Computed values

Compound & Case & Functional & Surface EA [eV] & experiment \\
\hline
wurtzite CdTe & (10-10) surface plane, film thickness 7.9 Å & DFT (LDA) & 4.2 & CdTe (F-43m): surface electron affinity = 4.28 eV (p-type) \\